DFT results

Q: What does DFT-LDA give for monoclinic AlGaO₃?
A: The unit cell volume is 199.7 Å³ and the number of atoms in the cell is 20.

Q: What does PET-MAD-S 1.6+D3(BJ) (machine-learned potential) give for Te (P3₂21)?
A: The cell volume (9 atoms) is 327.4 Å³.

Q: What does DFT-LDA give for NaIn₃As₂Se₂ (P4̄m2)?
A: The unit cell volume is 228.8 Å³ and the number of formula units Z is 1.

Q: What does GFN1-xTB (tight binding) give for Pd₂Cu₁₃ (P1̄)?
A: The unit cell volume is 209.2 Å³, the number of atoms in the cell is 15 and the volume per atom is 13.95 Å³.

Task: estimate the DFT-LDA result for Sc₂O₃ (R3̄c).
Answer: volume of the unit cell (hexagonal axes, Z = 6) 335.9 Å³

Task: estimate the PET-MAD-S 1.6 (machine-learned potential) result for CsRbAu₂S₄ (P4/m).
Answer: unit-cell volume (8 atoms) 225.2 Å³ and volume per atom 28.15 Å³

Task: estimate the r²SCAN+D3(BJ) result for SbSeS (Cm).
Answer: volume of the unit cell 617.9 Å³, number of atoms in the cell 24 and volume per atom 25.75 Å³

Q: What does MACE-MPA-0 (machine-learned potential) give for SnZn₄O₅ (R3m)?
A: The cell volume (hexagonal axes) is 404.8 Å³ and the number of formula units Z is 3.

Q: What does DFT (PBEsol) give for BaCaNb₂B₈ (Immm)?
A: The unit-cell volume is 264.7 Å³ and the number of formula units Z is 2.

Q: What does rVV10 give for Ca₂LaInSi (I4mm)?
A: The unit-cell volume (Z = 2) is 295.6 Å³ and the volume per atom is 29.56 Å³.

Task: estimate the r²SCAN+rVV10 result for Sr₃Se₂S (Immm).
Answer: conventional cell volume (12 atoms) 352.0 Å³

Task: estimate the LAK result for TaRuIrCu (Pmmm).
Answer: unit cell volume 58.77 Å³, number of formula units Z 1 and volume per atom 14.69 Å³

Q: What does r2SCAN meta-GGA give for Sr₃Pt₂Sn₃ (C2/m)?
A: The cell volume V (Z = 2) is 453.8 Å³ and the volume per atom is 28.36 Å³.

Task: estimate the PET-OMAD-S (machine-learned potential) result for LaTaO₄ (C2/c).
Answer: conventional cell volume (24 atoms) 333.9 Å³

Q: What does SevenNet-0 (machine-learned potential) give for NbTa₃ (P4/mmm)?
A: The unit cell volume is 73.24 Å³, the number of formula units Z is 1 and the volume per atom is 18.31 Å³.

Q: What does r2SCAN meta-GGA give for CrAu₇ (P4/mmm)?
A: The conventional cell volume is 138.7 Å³ and the number of formula units Z is 1.